Simulation summary

Rb2Ir3NbO12 (C2) by DFT-r2SCAN -> net moment 0.00 μB per formula unit
VIr5Ga4 (P4/mmm) by DFT-r2SCAN -> net moment 0.00 μB per formula unit
Rb2MnF4 (I4/mmm) by r²SCAN+rVV10 -> net moment 0.00 μB per formula unit
RbZr2N3 (P-3m1) by r²SCANh -> net moment 0.00 μB per formula unit
Fe3VO6 (Pna21) by DFT-r2SCAN -> net moment 0.00 μB per formula unit
RbWO(P2O7) (P21/c) by r²SCAN+U -> net moment 1.00 μB per formula unit
Cu3InAlBi3 (P-1) by r²SCAN+rVV10 -> net moment 0.00 μB per formula unit
BaMnCu2 (P4/mmm) by DFT-PBEsol (remark: another spin order may be lower) -> net moment 3.95 μB per formula unit
Al2SnO5 (Cmcm) by PBE0 -> net moment 0.00 μB per formula unit
Cs3Sb7 (P63) by DFT-r2SCAN -> net moment 0.00 μB per formula unit
TcCl6 (P-31m) by BEEF-vdW (remark: another spin order may be lower) -> net moment 1.00 μB per formula unit
MoTiCr2N4 (P2/m) by DFT-r2SCAN (remark: doubtful; another spin order may be lower) -> net moment 3.94 μB per formula unit
rocksalt BaTe by DFT-PBEsol -> net moment 0.00 μB per formula unit
BaNbMnAs2 (I-4m2) by optB88-vdW (remark: another spin order may be lower) -> net moment 1.93 μB per formula unit
Y2Pt9Ga8 (R-3m) by DFT-r2SCAN -> net moment 0.00 μB per formula unit
La3Al5O12 garnet by DFT-HSE06 -> net moment 0.00 μB per formula unit
InMnO3 (P63cm) by DFT-r2SCAN -> net moment 0.00 μB per formula unit
NaAgBi2S4 (C2) by DFT-r2SCAN -> net moment 0.00 μB per formula unit
KBiOF2 (P4/nmm) by DFT-r2SCAN -> net moment 0.00 μB per formula unit
Na9Ag3BiNb3O16 (R3m) by r²SCANh -> net moment 0.00 μB per formula unit
MgInVCl6 (P312) by MS-B86bl (remark: another spin order may be lower) -> net moment 2.00 μB per formula unit
Na4YSb3Te8 (P4332) by DFT-r2SCAN -> net moment 0.00 μB per formula unit
SmZrF7 (P21) by PBE0 (remark: 4f moments left out) -> net moment 0.00 μB per formula unit
RbSr6InNb16O32 (Pm) by DFT-r2SCAN -> net moment 0.00 μB per formula unit